DFT results

MACE-MPA-0 (machine-learned potential) predicts that K3SbTe4 in I-43m has a unit cell volume (16 atoms) of 667.5 Å³.
optB88-vdW gives HfTi3 in P4/mmm a volume of the conventional unit cell of 73.73 Å³ and a number of formula units Z of 1.
r²SCAN predicts that KRhBr$_{6}$ in R$\bar{3}$ has a volume of the conventional unit cell (hexagonal axes) of 677.5 Å³ and a number of formula units Z of 3.
BLYP predicts that CuAl$_{4}$ in R$\bar{3}$m has a volume of the conventional unit cell (hexagonal axes) of 244.4 Å³ and a number of atoms in the cell of 15.
r2SCAN+D4 gives TeCl2 in P42/mnm a cell volume (6 atoms) of 236.8 Å³ and a volume per atom of 39.47 Å³.
TPSS gives PbCrO$_{3}$ in Pm$\bar{3}$m (remark: not the ground state) a conventional cell volume (Z = 1) of 56.83 Å³ and a volume per atom of 11.37 Å³.
r2SCAN+U+rVV10 predicts that V$_{3}$(O$_{2}$)F$_{13}$ in C2 has a cell volume V (Z = 2) of 535.3 Å³.
r²SCAN predicts that HfZrIr2Sn2 in P-6 has a unit cell volume (18 atoms) of 343.1 Å³.
r2SCAN+U gives Ca$_{4}$TiO$_{5}$ in R$\bar{3}$m a unit cell volume (hexagonal axes) of 784.2 Å³ and a number of formula units Z of 6.
r²SCAN predicts that KAgPdF$_{6}$ in I$\bar{4}$ has a unit cell volume of 265.7 Å³ and a number of formula units Z of 2.
r²SCAN predicts that Zr$_{5}$Sb$_{4}$ in P6$_{3}$/mcm has a unit cell volume (18 atoms) of 400.5 Å³.
PBEsol predicts that Hf$_{3}$Co$_{2}$Si$_{3}$ in Cmcm has a volume of the unit cell (Z = 4) of 472.4 Å³.
PET-MAD-S 1.6+D3(BJ) (machine-learned potential) predicts that HfRuI$_{6}$ in P$\bar{3}$1m has a volume of the unit cell of 278.5 Å³ and a number of formula units Z of 1.
LDA gives Cs$_{2}$K$_{2}$TiTe$_{4}$ in C222 a volume of the conventional unit cell of 826.9 Å³ and a number of formula units Z of 2.
r²SCAN predicts that InAl$_{2}$Sb$_{3}$ in I$\bar{4}$m2 has a conventional cell volume of 375.8 Å³ and a number of atoms in the cell of 12.
HSE06 gives InCrO2 in R-3m a unit cell volume (hexagonal axes) of 151.1 Å³, a number of atoms in the cell of 12 and a volume per atom of 12.59 Å³.
MS-B86bl gives CaMg$_{2}$Se$_{3}$ in Immm a unit cell volume (12 atoms) of 276.7 Å³ and a volume per atom of 23.06 Å³.
r2SCAN+D4 predicts that AlPO$_{4}$ (aluminum phosphate) in I$\bar{4}$ has a cell volume V (12 atoms) of 177.6 Å³.
r²SCAN predicts that Sr$_{2}$LaF$_{8}$ in Immm has a unit-cell volume (22 atoms) of 304.0 Å³.
r²SCAN predicts that GeAs$_{2}$O$_{7}$ in Pa$\bar{3}$ has a conventional cell volume of 523.2 Å³ and a number of atoms in the cell of 40.
PET-MAD-S 1.6+D3(BJ) (machine-learned potential) gives alpha-PbO2-type germanium dioxide a unit cell volume (12 atoms) of 108.8 Å³ and a volume per atom of 9.067 Å³.
revPBE+D3(BJ) predicts that Sn2CSi5 in Cmm2 has a unit cell volume (16 atoms) of 316.3 Å³.
r²SCAN predicts that Be$_{2}$B$_{2}$O$_{5}$ in C2 has a volume of the conventional unit cell of 247.3 Å³ and a number of atoms in the cell of 36.
r²SCAN gives Mg3N2 in R-3c a conventional cell volume (hexagonal axes) of 357.0 Å³, a number of formula units Z of 6 and a volume per atom of 11.90 Å³.
PBE+U gives AgFeVO$_{4}$ in Imma a conventional cell volume (Z = 4) of 346.9 Å³ and a volume per atom of 12.39 Å³.
HSE06 gives NiCu$_{16}$ZnGe$_{6}$ in Pm a unit cell volume (Z = 1) of 306.7 Å³ and a volume per atom of 12.78 Å³.
LDA predicts that Hf$_{7}$Mo in P4/mmm has a volume of the conventional unit cell (8 atoms) of 159.6 Å³.
PBEsol predicts that Ca$_{6}$Se$_{5}$ in C2/m has a volume of the unit cell of 596.1 Å³, a number of formula units Z of 2 and a volume per atom of 27.10 Å³.
r²SCAN gives LaY$_{2}$Ga in Pmm2 (remark: doubtful: it relaxed to a cell whose proportions differ from the given one's by over 8%) a volume of the conventional unit cell (4 atoms) of 114.9 Å³.
r2SCAN+U predicts that LiNiAsO4 in Pnma has a unit cell volume of 295.7 Å³ and a number of atoms in the cell of 28.
r²SCAN gives TiNb$_{2}$Ge$_{2}$ in P4/mbm a volume of the unit cell (Z = 2) of 164.1 Å³.
r²SCAN predicts that MgCd$_{2}$Se$_{3}$ in Cc has a conventional cell volume of 670.7 Å³ and a number of atoms in the cell of 24.